First-principles data

Formula	Symmetry	Case	Theory	Remark	Result
AcHI	R-3m, #166	-	r2SCAN+rVV10	-	abs. cross section per particle volume (small sphere in water, 400–700 nm) 22 μm²/μm³; abs. cross section per particle volume (small sphere in water, 700–1350 nm) 4.4 μm²/μm³
Na2Mn3O7	P-1	-	Boltzmann equation in r2SCAN+U	without scattering by spins	κl,avg (300 K, phonon BTE, r2SCAN+U) 7.90 W/mK; r2SCAN+U direction-averaged lattice thermal conductivity κL for 20 nm grains at 300 K 3.01 W/mK
Sc6Zn2HgAl3	Cmmm, #65	-	DFT (PBEsol)	-	formation energy -0.45 eV/atom
Ca5Ag2Au	I4/mcm, #140	-	r2SCAN meta-GGA	-	g(EF) 0.64 per eV per atom
V3W5	P4/mmm, #123	-	r2SCAN meta-GGA	-	magnetization M 0.00 μB/atom
diamond(001) contacted by Ti3Pt5	-	-	r2SCAN with HSE06 band edges	this method failed its lab check	ΦBn 3.83 eV; ΦBp 1.47 eV
HgZn4S3Se2	Imm2	-	DFT (PBEsol)	-	atomic volume 21.6 A^3/atom
lanthanum-aluminum-oxygen glass (20 at.% La, 20 at.% Al and 60 at.% O)	-	Al-site vanadium, average over sites	r2SCAN meta-GGA	the same calculation in HSE06 failed its lab check; a learned potential made the glass	(2+/+) defect level above the top of the valence band 1.41 eV; (+/0) defect level above the top of the valence band 2.39 eV; (0/-) defect level above the top of the valence band 3.66 eV
beta-platinum dioxide	Pnnm, #58	conduction-band electrons	HSE06+SOC	-	maximum S²σ/τ at 300 K 42 ×10¹⁰ W/(m K² s); maximum S²σ/τ at 600 K 88 ×10¹⁰ W/(m K² s); maximum S²σ/τ at 900 K 120 ×10¹⁰ W/(m K² s)
Pd2SnSi	P2_1/m, #11	-	r2SCAN meta-GGA	-	Pd 4d contribution to N(EF) in states per eV per Pd atom 0.17; Sn 5s contribution to N(EF) in states per eV per Sn atom 0.081; Sn 5p contribution to N(EF) in states per eV per Sn atom 0.30; Si 3p contribution to N(EF) in states per eV per Si atom 0.31
trimanganese carbide	Cmcm, #63	-	r2SCAN meta-GGA	-	unscreened intraband plasma energy 2.93 eV; lowest unscreened intraband plasma energy over electric-field directions 2.37 eV; lowest plasmon frequency 13.23 eV; solar energy absorption of an opaque layer 47 %; visible light transmittance of a 10 nm film 20 %; spectral extent of optical hyperbolicity 0.00 eV
Mn2RhSe4	Cm, #8	-	r2SCAN meta-GGA	-	elastic tensor component C44 34.1 GPa; elastic tensor component C55 28.1 GPa; elastic tensor component C66 21.2 GPa; elastic tensor component C15 -5.9 GPa; elastic tensor component C25 3.1 GPa; elastic tensor component C35 -3.6 GPa
Sr6Nb2O11	P1, #1	-	r2SCAN meta-GGA	-	Bader volume averaged over Sr sites 16.9 Å^3; Bader volume averaged over Nb sites 9.6 Å^3; Bader volume averaged over O sites 15.6 Å^3
lead arsenite	P2_1/c, #14	-	r2SCAN meta-GGA	-	ε∞ 4.03; ε0 − ε∞ 5.84; real part of the refractive index 2.01; linear birefringence 0.081; R (below Eg) 0.112; electronic contribution to the polarizability 14.6 Å³ per formula unit
BaSiS3	C2/c	-	r2SCAN+rVV10	-	phonon cutoff frequency 642 1/cm; mean phonon frequency 232 1/cm; Debye temperature from the first moment of the phonon density of states 446 K; width of the widest forbidden frequency range between phonon bands 99 1/cm; energy of zero-point lattice vibrations 43.2 meV atom⁻¹; specific heat at constant volume at 298 K 0.415 J/g·K
BaSrAm2O6	P2_1/m, #11	-	r2SCAN meta-GGA	-	me* along b 3.7 m0; conduction-band effective mass at 21° from the normal to the (001) plane 4.6 m0; electron effective mass me* at 21° from a 4.9 m0